According to r2SCAN meta-GGA, BaSr₃Ag₂ in C2/m, No. 12 has an elastic constant (C46) of -2.5 GPa.
According to r2SCAN meta-GGA, α-PbO2-type germanium dioxide has an elastic constant (C44) of 139 GPa, an elastic constant (C55) of 156 GPa and an elastic constant (C66) of 178 GPa.